crystal, space group, system, functional, remark, result
Ga2Nb3Ru3, #160, cell parameters taken from V3Ru3Ga2, optB88-vdW, -, "near-Fermi-level density of states (DOS, window half-width ≈ 0.2 eV) 0.706 states/eV per atom"
Ag2Cu5, #166, -, AM05, -, "near-Fermi-level density of states (DOS, window half-width ≈ 0.2 eV) 0.290 states/eV per atom"
AlGa2LaPt, #44, -, hybrid DFT (HSE06), -, "near-Fermi-level density of states (DOS, window half-width ≈ 0.2 eV) 0.375 states/eV per atom"
Ga2HfPt4Y, #187, -, WC, -, "near-Fermi-level density of states (DOS, window half-width ≈ 0.2 eV) 0.482 states/eV per atom"
Y3ZnNiCuAl3, P-6, -, DFT-PBEsol, -, "near-Fermi-level density of states (DOS, window half-width ≈ 0.2 eV) 0.742 states/eV per atom; Hill shear modulus 41.64 GPa; Young's modulus E in the Hill approximation 108.1 GPa; elastic stiffness constant C11 139.2 GPa; elastic stiffness constant C12 49.53 GPa; elastic stiffness constant C13 79.32 GPa"
Hf2Se6Ti, #12, uniaxial strain ∥ [010]: +0.5%, rev-vdW-DF2, -, "near-Fermi-level density of states (DOS, window half-width ≈ 0.2 eV) 0.154 states/eV per atom; total energy per atom referenced to zero strain 0.138 meV/atom; uniaxial stress σ (positive in tension) 0.501 GPa"
Ag3Al2Au3, #189, "(10-10) surface, 18.8 Å thick film", DFT (r2SCAN), -, "near-Fermi-level density of states (DOS, window half-width ≈ 0.2 eV) 0.264 states/eV per atom"
AgCu9, #12, "(100) surface, 4.0 Å thick film", r2SCAN+D4, doubtful, "near-Fermi-level density of states (DOS, window half-width ≈ 0.2 eV) 0.373 states/eV per atom"